crystal; space group; theory; vibrational entropy (50 K) [J/(mol K)]; vibrational entropy (100 K) [J/(mol K)]; vibrational entropy (200 K) [J/(mol K)]; vibrational entropy (298 K) [J/(mol K)]; vibrational entropy (600 K) [J/(mol K)]; vibrational entropy (1000 K) [J/(mol K)]
Ga2MgSe2S2; R-3m; r²SCAN+rVV10; 20.3; 67.2; 151.9; 212.1; 328.3; 416.5
strontium pyroantimonate weberite (Sr2Sb2O7); -; r²SCAN; 15; 56; 146; 223; 389; 522